Computed values

InVO4 (Cmcm) by an optimally tuned hybrid (PBE-based) -> tuned share of exact exchange at short range 21.3 %, spread of the Wannier function that it's tuned on 1.05 Å²